r²SCAN+rVV10 run on ordered Cd0.5Zn0.5Te [R3m, rhombohedral], (10-14) facet, terminated by a half-occupied layer of CdZn over Te finished: mean surface energy = 0.47 J/m², mean tensile surface stress averaged over directions = 0.0 N/m
DFT-r2SCAN run on intermetallic SrMg [Pm-3m, cubic], (111) facet, terminated by Mg over Sr and, on the other side, terminated by Sr over Mg finished: mean surface energy = 0.59 J/m², mean tensile surface stress averaged over directions = 0.2 N/m
r²SCAN+U run on double perovskite Ca2CrTaO6, (001) facet, terminated by 2 O over CrTa and, on the other side, terminated by Ca2O2 over 2 O finished: mean surface energy = 1.48 J/m², filled surface states above valence top = 0.62 eV, empty surface states below conduction bottom = 0.23 eV, mean tensile surface stress averaged over directions = 1.0 N/m
DFT-r2SCAN run on Mn3GaN (manganese gallium nitride) [Pm-3m, cubic], (100) facet, terminated by MnGa over Mn2N and, on the other side, terminated by Mn2N over MnGa finished: mean surface energy = 1.15 J/m², mean tensile surface stress averaged over directions = 2.0 N/m
DFT-r2SCAN run on Bi5Ir2O12 [C2/m], (001) surface, ending in Bi over 2 O and, on the other side, ending in BiO2 over 2 O finished: mean surface energy = 0.37 J/m², mean tensile surface stress averaged over directions = 0.1 N/m
DFT-r2SCAN run on Cu2In2SiS6 [Cc, monoclinic], (20-1) facet, terminated by a half-occupied layer of S over S finished: mean surface energy = 0.61 J/m², mean tensile surface stress averaged over directions = 0.1 N/m
r²SCAN+rVV10 run on Ca5SnTe6 (calcium tin telluride) [C2/m, monoclinic], (101) facet, terminated by Ca2Te2 (out of Ca5SnTe6) over Ca5SnTe6 and, on the other side, terminated by Ca3SnTe4 (out of Ca5SnTe6) over Ca5SnTe6 finished: mean surface energy = 0.65 J/m², mean tensile surface stress averaged over directions = 0.4 N/m
DFT-r2SCAN run on intermetallic Sr2AuGa7 [P4mm, tetragonal], (001) facet, terminated by a half-occupied layer of Sr over Ga, 2 Ga and Au and, on the other side, terminated by a half-occupied layer of Sr over Ga finished: mean surface energy = 1.03 J/m², mean tensile surface stress averaged over directions = 0.4 N/m
DFT-r2SCAN run on Zr5Sn3B (zirconium tin boride) [P6_3/mcm, hexagonal], (0001) facet, terminated by ZrB (out of Zr2B) over Zr3Sn3 and, on the other side, terminated by Zr (out of Zr2B) over Zr3Sn3 finished: mean surface energy = 1.67 J/m², mean tensile surface stress averaged over directions = 1.1 N/m
DFT-r2SCAN run on SrMgAu2Ga2 [P-3m1], (10-10) surface, ending in half a plane of SrMg over AuGa finished: mean surface energy = 1.09 J/m², mean tensile surface stress averaged over directions = 0.4 N/m
DFT-r2SCAN run on Zr5MnSb3 (zirconium manganese antimonide) [P-62m, hexagonal], (0001) facet, terminated by a half-occupied layer of Zr over Mn and, on the other side, terminated by a half-occupied layer of Zr over Zr3Sb3 finished: mean surface energy = 1.35 J/m², mean tensile surface stress averaged over directions = 2.1 N/m
DFT-r2SCAN run on C15 CaAl2 [Fd-3m], (100) surface, ending in Ca over 2 Al and, on the other side, ending in 2 Al over Ca finished: mean surface energy = 1.09 J/m², mean tensile surface stress averaged over directions = 1.0 N/m